DFT results

Ge5S2Se2Te (space group R3m) by r2SCAN meta-GGA (remark: doubtful: it relaxed to a cell whose proportions differ from the given one's by over 8%) → lowest ω$_{opt}$(Γ) (< 0 if imaginary) 36.33 1/cm, average lattice thermal conductivity at 300 K 1.173 W/(m·K), in-plane (⊥ c) lattice thermal conductivity at 300 K 1.466 W/(m·K), lattice thermal conductivity κ$_{L}$ along c at 300 K 0.587 W/(m·K), mean phonon thermal conductivity κ$_{ph}$ at 300 K, excluding phonon-isotope scattering 1.178 W/(m·K)
C$_{12}$H$_{15}$NOS (space group P-1) by r²SCAN+rVV10 → calculated VBM–CBM gap 2.5 eV
MoYB$_{4}$ (space group Pbam) by HSE06 + SOC → undoped conductivity σ along lattice vector c divided by scattering time τ at 300 K 0.00022 ×10¹⁸ per Ω m s, undoped conductivity σ along lattice vector c divided by scattering time τ at 600 K 0.14 ×10¹⁸ per Ω m s, undoped conductivity σ along lattice vector c divided by scattering time τ at 900 K 1.4 ×10¹⁸ per Ω m s
CaSrSi (space group Pnma), Si-site N ($\mathrm{N_{Si}}$), at the chemical potential limit most favorable to the defect by r²SCAN with HSE06 band edges → formation energy E$_{f}$ of the defect with charge +1 for a Fermi level at the top of the valence band 0.75 eV, formation energy E$_{f}$ of the defect with charge 0 for a Fermi level at the top of the valence band 1.44 eV
Al$_{6}$GaCuLa$_{2}$ (space group P4mm) by r2SCAN meta-GGA → PDOS(E$_{F}$) of lanthanum 5d orbitals per eV per atom of La 0.39, PDOS(E$_{F}$) of lanthanum 4f orbitals per eV per atom of La 0.10, PDOS(E$_{F}$) of copper 3d orbitals per eV per atom of Cu 0.051, PDOS(E$_{F}$) of gallium 4s orbitals per eV per atom of Ga 0.084, PDOS(E$_{F}$) of gallium 4p orbitals per eV per atom of Ga 0.22, PDOS(E$_{F}$) of aluminum 3p orbitals per eV per atom of Al 0.16
FeZn$_{4}$Cu$_{10}$Ge$_{5}$S$_{20}$ (space group C2) by r2SCAN meta-GGA → electric field gradient V$_{zz}$ at Fe -11.0 ×10²¹ V/m², Fe-site field-gradient asymmetry parameter 0.01
CuYTe$_{2}$ (space group P3m1), Cu interstitial ($\mathrm{Cu_{i}}$), at the chemical potential limit most favorable to the defect by r²SCAN+rVV10 with HSE06 band edges → formation energy E$_{f}$ of the defect with charge +1 for a Fermi level at the top of the valence band 0.18 eV, formation energy E$_{f}$ of the defect with charge 0 for a Fermi level at the top of the valence band 1.28 eV
2H-AlAgO$_{2}$ by GAM → lowest ω$_{opt}$(Γ) (< 0 if imaginary) 47.75 1/cm, average high-frequency dielectric constant 5.292, direction-averaged n(0) 2.300, birefringence Δn (n$_{e}$ − n$_{o}$) 0.131